Simulation summary

| compound | space group | theory | remark | total magnetic moment per formula unit [Bohr magnetons] |
|---|---|---|---|---|
| CsCdAlSb2 | Pnma | HSE06+D3 | - | 0.00 |
| Zn2SiO4 phase II | - | r2SCAN | - | 0.00 |
| Heusler VCo2Al | - | WC | - | 1.96 |
| Ag3TaSe4 | P-43m | r2SCAN+rVV10 | - | 0.00 |
| NaTlNpTe3 | P21/m | r2SCAN+rVV10 | - | 0.00 |
| Ta2WBe2 | P4/mbm | r2SCAN | - | 0.00 |
| Fe4Mo7N12 | P1 | r2SCAN | the magnetic order is undecided | 9.95 |
| RuPtP | Pnma | r2SCAN | - | 0.00 |